First-principles data

Formula & Space group & Theory & Remark & Total spin moment [μB per formula unit] \\
\hline
quaternary Heusler AlCrVHf & - & r2SCAN+rVV10 & - & 0.00 \\
NiFe2Nb3 & I4/mmm & HSE06 & another spin order may be lower & 3.49 \\
GaCo4Mn2 & R-3m & r²SCAN & - & 11.51 \\
PdPtH & P-6m2 & r2SCAN+rVV10 & - & 0.00 \\
Mn2PrGe2 & I4/mmm & GGA-PBEsol & doubtful; other calculations of this phase find no net moment & 5.38 \\
Y-211 (CuY2BaO5) & - & revPBE+D3 & in its own antiferromagnetic order & 0.00 \\
Sn2HfPtPb2O12 & P2/c & HSEsol & - & 0.00 \\
YGdO4 & Cm & TASK & another spin order may be lower & 7.00 \\
SmKS2 & R-3m & r²SCAN & other calculations of this phase find no net moment & 5.0 \\
SnMnAg2Te4 & I-42m & r2SCAN+rVV10 & - & 0.00 \\
CdCaSiSe4 & Ama2 & r2SCAN+rVV10 & - & 0.00 \\
AlNi7 & I4/mmm & GGA-PBEsol & - & 2.54 \\
Zn2Ni6CN & P4/mmm & r²SCAN & - & 0.00 \\
In2BaSiSe2S4 & P1 & HSE06+D3 & - & 0.00 \\
2H-VSe2 & - & HSE03 & other calculations of this phase find no net moment & 1.00 \\
U2N3H & C2/m & r²SCAN & - & 2.00 \\
AlFeLa2O6 & R-3 & HSEsol & doubtful: the run may have ended in a false, metastable or unconverged electronic or spin state; other calculations of this phase find no net moment & 1.0 \\
Mg2Sc2Tb3SrGe4H3 & P4/nmm & r²SCAN & 4f moments left out & 0.00 \\
spinel CdY2S4 & - & r2SCAN+rVV10 & - & 0.00 \\
Sn2Rh3Hf2 & R3m & r²SCAN & - & 0.99 \\
IrCaB & Pnma & r²SCAN & - & 0.00 \\
Ga5Ni3Zr2 & Cmc21 & r²SCAN & - & 0.00 \\
Rb9Ni8O17 & P1 & r2SCAN+U & the magnetic order is undecided & 7.00 \\
PtBa4O6 & R-3c & r²SCAN & - & 0.00 \\
Zn6CoNb6 & R-3m & GGA-PBE & another spin order may be lower & 1.68 \\
Lu2ScCoC4 & Immm & r²SCAN & - & 0.00 \\
MoVSTe3 & P3m1 & LDA & another spin order may be lower & 0.65 \\
ZrNaAsSe & R3m & HSE06 & - & 0.00 \\
Bi7Ta3O18 & P1 & r2SCAN+rVV10 & - & 0.00 \\
Be2Au & Fd-3m & r²SCAN & - & 0.00 \\
Al2Fe3Lu & P-62m & GGA-PBE & another spin order may be lower & 4.66 \\
Sn4Co3 & C2/m & r²SCAN & - & 0.00 \\